Computed values

1. calcium copper magnesium oxide (CaCuMg₆O₈) in P4/mmm, No. 123: r2SCAN mean-field critical temperature 414 K, Curie-Weiss temperature θCW 414 K, magnon bandwidth W 529 meV
2. barium iridium oxide (Ba₂IrO₆) in P6₃mc, No. 186: r2SCAN mean-field critical temperature 188 K, Curie-Weiss temperature θCW 188 K, magnon bandwidth W 148 meV